First-principles data

DFT (LDA) predicts that ReOsB4 (space group P-6m2) has a reflectivity at 58.4 nm (TDDFT) of 41.9 %, a reflectivity at 30.4 nm (TDDFT) of 1.16 %, a TD-DFT optical penetration depth δp at λ = 58.4 nm of 5.6 nm and a TD-DFT optical penetration depth δp at λ = 30.4 nm of 32.2 nm.
DFT (LDA) gives tetragonal CaSiN2 (space group I-42d, No. 122) a reflectivity at 58.4 nm (TDDFT) of 6.7 %, a reflectivity at 30.4 nm (TDDFT) of 2.2 %, a TD-DFT optical penetration depth δp at λ = 58.4 nm of 12.3 nm and a TD-DFT optical penetration depth δp at λ = 30.4 nm of 17.4 nm.
DFT (r2SCAN) predicts that trigonal BeIrRuO (space group P3m1, No. 156) has a reflectivity at 58.4 nm (TDDFT) of 29.5 %, a reflectivity at 30.4 nm (TDDFT) of 1.55 %, a TD-DFT optical penetration depth δp at λ = 58.4 nm of 3.9 nm and a TD-DFT optical penetration depth δp at λ = 30.4 nm of 17.0 nm.